LiNbO3-type PbZnO$_{3}$ (space group R3c) by r2SCAN → per-atom electron population of the occupied Pb(6s) states 1.0, Pb 6s-band center vs. VBM (occupied states) -7.08 eV, per-atom electron population of the occupied Pb(6p) states 0.9, Pb 6p-band center vs. VBM (occupied states) -3.61 eV, per-atom electron population of the occupied Zn(3d) states 9.9, Zn 3d-band center vs. VBM (occupied states) -4.24 eV